| compound | symmetry | system | method | share of 589 nm light that the free film absorbs [%] | share of 193 nm light that the free film absorbs [%] |
|---|---|---|---|---|---|
| hexagonal platinum disulfide | P63mc | ultrathin sheet, thickness of 2 layers | r2SCAN+D3(BJ) | 14.90 | 7.306 |